{"formula": "Eu₂Ta₅O₉", "sg": "P4/mmm", "xc": "r²SCAN", "enthalpy of formation [eV atom⁻¹]": -2.78}
{"formula": "LaRu₄Ir₄Ga₈", "sg": "I4/mmm", "xc": "r²SCAN", "enthalpy of formation [eV atom⁻¹]": -0.52}
{"formula": "La₂NiZnPb₂", "sg": "P3m1", "xc": "r²SCAN", "enthalpy of formation [eV atom⁻¹]": -0.56}
{"formula": "LiAg2VO4", "sg": "I-4", "xc": "r²SCAN", "enthalpy of formation [eV atom⁻¹]": -1.68}
{"formula": "Y2SiBr", "sg": "P63/mmc", "xc": "r²SCAN", "enthalpy of formation [eV atom⁻¹]": -1.20}
{"formula": "La₂HgS₂Br₄", "sg": "C2/m", "xc": "r²SCAN", "enthalpy of formation [eV atom⁻¹]": -1.89}
{"formula": "Sr₂Ni₃Ge₂", "sg": "R3̄m", "xc": "r²SCAN", "enthalpy of formation [eV atom⁻¹]": -0.16}
{"formula": "Li2MgPt", "sg": "F-43m", "xc": "GGA-PBE", "enthalpy of formation [eV atom⁻¹]": -0.53}
{"formula": "RbCaBiF₆", "sg": "P6̄", "xc": "r²SCAN", "enthalpy of formation [eV atom⁻¹]": -3.23}
{"formula": "Li8GdCu", "sg": "Pmma", "xc": "r²SCAN", "enthalpy of formation [eV atom⁻¹]": 0.00}
{"formula": "NiPdH₂", "sg": "P4/mmm", "xc": "r²SCAN", "enthalpy of formation [eV atom⁻¹]": 0.04}
{"formula": "TiSiC2", "sg": "P3m1", "xc": "GGA-PBE", "enthalpy of formation [eV atom⁻¹]": -0.16}
{"formula": "Ba₃PbF₈", "sg": "Pm3̄m", "xc": "GGA-PBEsol", "enthalpy of formation [eV atom⁻¹]": -3.53}
{"formula": "YGaAl", "sg": "P6̄m2", "xc": "r²SCAN", "enthalpy of formation [eV atom⁻¹]": -0.66}
{"formula": "KY(SO4)2", "sg": "C2", "xc": "GGA-PBEsol", "enthalpy of formation [eV atom⁻¹]": -2.18}
{"formula": "Sr₂H₃Cl", "sg": "P3̄m1", "xc": "r2SCANh", "enthalpy of formation [eV atom⁻¹]": -1.24}
{"formula": "double perovskite Ba₂YSbO₆", "sg": "Fm3̄m", "xc": "HSE", "enthalpy of formation [eV atom⁻¹]": -2.76}
{"formula": "KAgS", "sg": "I4/mmm", "xc": "GGA-PBE", "enthalpy of formation [eV atom⁻¹]": -0.71}
{"formula": "Sc₂CrWO₆", "sg": "R32", "xc": "r²SCAN", "enthalpy of formation [eV atom⁻¹]": -2.83}
{"formula": "LuZn₃Ga", "sg": "I4mm", "case": "spin-restricted", "xc": "r²SCAN", "enthalpy of formation [eV atom⁻¹]": -0.38}
{"formula": "Sr₃Cu₂O₆", "sg": "I4/mmm", "xc": "r²SCAN", "enthalpy of formation [eV atom⁻¹]": -1.98}
{"formula": "chromous iodide", "sg": "R3̄", "lab value": "CrI2 (phase not stated): formation enthalpy = -37.5 kcal/mol, or -0.542 eV/atom (298 K)", "xc": "r2SCAN+rVV10", "enthalpy of formation [eV atom⁻¹]": -0.53}
{"formula": "EuSe2", "sg": "I4/mcm", "xc": "r²SCAN", "enthalpy of formation [eV atom⁻¹]": -1.56}
{"formula": "YTaC₂", "sg": "R3̄m", "xc": "GGA-PBE", "remark": "doubtful: it includes the strain energy of another functional's geometry", "enthalpy of formation [eV atom⁻¹]": -0.56}